DFT results

crystal & symmetry & system & lab value & method & remark & result \\
\hline
ordered In$_{0.5}$Al$_{0.5}$Cl$_3$ & C2, No. 5 & freestanding sheet, 3-layer stack & - & r2SCAN+D3(BJ) & - & cleavage energy E$_{cl}$ 0.19 J m-2 \\
ordered Cd$_2$As$_{0.5}$P$_{0.5}$At & I-4, No. 82 & - & - & DFT-HSE06 & - & theoretical energy gap 1.21 eV \\
Ca$_2$S$_4$Sn & Pbam, No. 55 & - & Ca2S4Sn (orthorhombic, Pnma): density = 2.9256 g/cm³ (calculated from X-ray cell) & DFT-r2SCAN & - & ΔE$_{hull}$ 20 meV atom⁻¹; cohesive energy E$_c$ 4.35 eV/atom; ρ 3.39 g/cm³; heat of formation with spin-orbit effects included -1.594 eV/atom \\
PS$_2$ & C2, No. 5 & - & - & r2SCAN+rVV10 & - & average frequency weighted by the P partial VDOS 295 cm^-1; average frequency weighted by the S partial VDOS 241 cm^-1 \\
LiMnInBr4 & P21/m & - & - & r2SCAN+U+rVV10 & - & theoretical energy gap 3.53 eV \\
CaTi3O(PO4)3 & P21/m & - & - & r2SCAN+U & - & number of electrons in occupied 3d states per Ti atom 2.1; barycentre of the filled part of the Ti 3d band referenced to the valence band edge E$_v$ -3.37 eV; number of electrons in occupied 3p states per P atom 1.0; barycentre of the filled part of the P 3p band referenced to the valence band edge E$_v$ -7.75 eV; number of electrons in occupied 2p states per O atom 5.0; barycentre of the filled part of the O 2p band referenced to the valence band edge E$_v$ -5.40 eV \\
ordered ZnTe$_{0.5}$Se$_{0.5}$ & Cm, No. 8 & F on the Te site, position 2a, x/a = 0.43, y/b = 0, z/c = 0.8 & - & r2SCAN+rVV10 with HSE06 band edges & - & E(-/+) - E$_{VBM}$ 1.34 eV; E$_{CBM}$ - E(-/+) 0.76 eV \\
GeNi & P6$_3$/mmc, No. 194 & (0001) facet, terminated by Ge over Ni & - & DFT-r2SCAN & - & work function φ 3.92 eV \\
BCa$_2$Pt$_6$ & Fm-3m, No. 225 & - & - & DFT-r2SCAN & - & atomic volume 15.9 Å^3/atom \\
ordered AgInSe$_{0.5}$S$_{1.5}$ & C2, No. 5 & Se vacancy, at the defect's most favorable μ limit & - & r2SCAN+rVV10 with HSE06 band edges & further charges may be stable & energy of defect formation with the Fermi level at the gap centre 1.75 eV \\
C16H22CdN4O8 & P-1 & - & - & r2SCAN+rVV10 & - & number of electrons in occupied 2p states per C atom 2.7; barycentre of the filled part of the C 2p band referenced to the valence band edge E$_v$ -5.09 eV; number of electrons in occupied 2p states per O atom 4.9; barycentre of the filled part of the O 2p band referenced to the valence band edge E$_v$ -3.24 eV \\
B$_2$Ba$_3$O$_{12}$Ti$_3$ & P-62m, No. 189 & neutral Ba vacancy, Ba-rich & - & DFT-r2SCAN & - & defect formation energy 9.05 eV \\
La$_4$MnOS$_6$ & P6$_3$mc, No. 186 & at T = 300 K & - & DFT-r2SCAN & - & median free path ℓ of the phonons that carry heat 2.0 nm; median v$_g$ of heat-carrying phonons 1.5 km/s; κ-weighted median phonon relaxation time 1.4 ps \\
O$_9$Si$_3$Tl$_2$Zr & P6$_3$/m, No. 176 & - & - & DFT-r2SCAN & - & number of electrons in occupied 3p states per Si atom 0.9; barycentre of the filled part of the Si 3p band referenced to the valence band edge E$_v$ -4.59 eV; number of electrons in occupied 2p states per O atom 5.1; barycentre of the filled part of the O 2p band referenced to the valence band edge E$_v$ -2.70 eV \\
Co$_2$Ga$_4$NiY & R-3m, No. 166 & - & - & SevenNet-l3i5 (machine-learned potential) & - & atomic volume 15.1 Å^3/atom \\
largely disordered ZnZr/ZrO$_2$ interface & - & - & - & DFT-r2SCAN & a learned potential made the glass; this method failed its lab check & effective workfunction Φ$_{eff}$ 3.781 eV \\
AgHg2GaS4 & I-42m & - & - & the study of doping limits (r2SCAN, against HSE06's band edges) & - & n-type doping limit below the conduction band minimum -0.188 eV; p-type pinning level E$_{pin}$ − E$_{VBM}$ 0.54 eV \\
Cu2ZnSiS4 & Pmn21 & Pb substituting for Cu, 1 in 8 & - & DFT-r2SCAN & - & lattice constant a 7.298 Å; b lattice parameter 6.607 Å; unit-cell edge length c 6.222 Å; ⟨d$_{NN}$⟩ (dopant site, 4-fold coordination) 2.821 Å; change in average atomic volume 4.669 % \\
AlHO$_5$S & C2/c, No. 15 & neutral H self-interstitial, 32-site supercell, all Δμ = 0 relative to the elemental phases & - & PET-OMat-S (machine-learned potential) & doubtful: the cell's symmetry or starting geometry may have kept it from a lower structure & defect formation energy 1.04 eV \\
barbosalite (Fe$_3$H$_2$O$_{10}$P$_2$) & - & - & - & r2SCAN+U & - & C$_{11}$ 158 GPa; C$_{12}$ 98.0 GPa; C$_{13}$ 59.3 GPa; C$_{22}$ 162 GPa; C$_{23}$ 75.4 GPa; C$_{33}$ 150 GPa \\
MgO$_6$P$_2$ & C2/c, No. 15 & Li on the Mg site, 4c position, (x, y, z) = (0.25, 0.25, 0) & - & r2SCAN with HSE06 band edges & further charges may be stable & no. of unpaired e⁻ (charge 0) 1; no. of unpaired e⁻ (charge -1) 0.00 \\
TmCuSn & P63/mmc & - & - & r2SCAN + spin-orbit coupling & The undoped crystal's own electrons and holes change the coefficient by 10 μV/K or more up to 10²¹ per cm³ at 300 K, up to 10²¹ at 600 K and up to 10²¹ at 900 K, and the second set's often at heavier doping and lower temperature too. Those values, of which some even have their sign reversed, hang on the overlap, and on giving electrons and holes the same relaxation time. r2SCAN can close a real gap. In the DFT code and without spin-orbit coupling, HSE06 gives these bands no gap & thermopower S (undoped, T = 300 K) -2 μV/K; thermopower S (undoped, T = 600 K) -4 μV/K; thermopower S (undoped, T = 900 K) -5 μV/K \\
Sc4SiN3 & P63/mmc & - & - & DFT-r2SCAN & - & Sc 3d projected DOS at the Fermi level (states/eV per Sc atom) 0.21; Si 3p projected DOS at the Fermi level (states/eV per Si atom) 0.17; N 2p projected DOS at the Fermi level (states/eV per N atom) 0.012 \\
GeMoO$_5$ & P2$_1$/c, No. 14 & - & - & r2SCAN+rVV10 & - & ρ 5.49 g/cm³; decomposition energy (negative if stable) 51 meV atom⁻¹; cohesive energy E$_c$ 5.43 eV/atom \\
AuCuInLa & F-43m, No. 216 & - & - & DFT-r2SCAN & - & σ$_{abs}$/V for a small spherical nanoparticle in water at λ = 400–700 nm 27 μm²/μm³; σ$_{abs}$/V for a small spherical nanoparticle in water at λ = 700–1350 nm 3.4 μm²/μm³ \\
Ag$_7$In & Fm-3m, No. 225 & - & - & N12 & - & near-Fermi-level density of states (DOS, window half-width ≈ 0.4 eV) 0.244 states/eV per atom \\
HfO$_4$Sn & Cmmm, No. 65 & - & - & DFT-r2SCAN & - & ΔE$_{hull}$ 26 meV atom⁻¹; cohesive energy E$_c$ 6.31 eV/atom; ρ 8.09 g/cm³; heat of formation with spin-orbit effects included -2.803 eV/atom \\
ordered Hf$_{0.5}$Zr$_{0.5}$Bi$_2$ & P2/m, No. 10 & - & - & r2SCAN+rVV10 & - & average partial charge on hafnium by Bader partitioning 0.84 e; average partial charge on zirconium by Bader partitioning 0.96 e; average partial charge on bismuth by Bader partitioning -0.45 e \\
Os$_3$W & P6$_3$/mmc, No. 194 & - & - & DFT-PBEsol & - & mean linear thermal expansion coefficient at 300 K (full QHA, PBEsol) 5.2 ×10⁻⁶ K⁻¹; proportion of the positive thermal expansion contribution cancelled by negative-Grüneisen phonons at 300 K in PBEsol 0.00 % \\
Ba$_8$F$_{23}$Li$_6$NZn$_2$ & I4/mmm, No. 139 & - & - & DFT-r2SCAN & - & ΔH$_f$ -3.51 eV/atom \\
LiPb(10-11) grown on W$_2$B(001) & - & - & - & r2SCAN+rVV10 & - & work of separation 2.59 J m-2; shortest nearest-neighbour distance across the interface 2.89 Å; work function of LiPb minus that of W$_2$B -1.07 eV \\
MnS$_6$Ti$_2$ & P-3m1, No. 164 & - & - & DFT-r2SCAN & - & ΔH$_f$ -1.26 eV/atom \\